{"compound": "CsK₂Fe₈Te₈", "space_group": "Immm", "method": "r2SCAN", "M_tot [μB per formula unit]": 0.00}
{"compound": "CuIrO₄", "space_group": "Cmmm", "method": "r2SCAN", "M_tot [μB per formula unit]": 0.00}
{"compound": "Cs₂NiCl₅", "space_group": "I4mm", "method": "WC", "remark": "another spin order may be lower", "M_tot [μB per formula unit]": 1.00}
{"compound": "CaCoO₂", "space_group": "R-3m", "method": "r2SCAN", "M_tot [μB per formula unit]": 0.00}
{"compound": "Tl₂CrZr₂S₆", "space_group": "C2/m", "method": "r2SCAN", "M_tot [μB per formula unit]": 0.00}
{"compound": "Fe₃NiSi₄", "space_group": "R3", "method": "r2SCAN", "M_tot [μB per formula unit]": 2.12}
{"compound": "V₂Re₂STe₇", "space_group": "P3m1", "method": "TASK", "remark": "another spin order may be lower", "M_tot [μB per formula unit]": 4.03}
{"compound": "LaMnSbO₆", "space_group": "P312", "method": "r2SCAN+U", "M_tot [μB per formula unit]": 0.00}
{"compound": "In2Ti5N3", "space_group": "R-3m", "method": "r2SCAN", "M_tot [μB per formula unit]": 0.00}
{"compound": "Rb2BiCuCl6", "space_group": "Fm-3m", "method": "HSEsol", "M_tot [μB per formula unit]": 0.00}
{"compound": "CdMnSSe", "space_group": "R3m", "method": "PBEsol", "remark": "not the ground state", "M_tot [μB per formula unit]": 4.98}
{"compound": "MgCu₂₆", "space_group": "Fm-3m", "method": "r2SCAN", "M_tot [μB per formula unit]": 0.00}